Formula & Space group & Theory & Result \\
\hline
MgSn$_{2}$Br$_{6}$ & P$\bar{3}$1m, no. 162 & DFT-PBEsol & cell volume V (Z = 1) 276.0 Å³; volume per atom 30.66 Å³ \\
Y$_{5}$Cu$_{2}$Bi & I4/mcm, no. 140 & DFT-r2SCAN & unit cell volume (Z = 4) 827.8 Å³; volume per atom 25.87 Å³ \\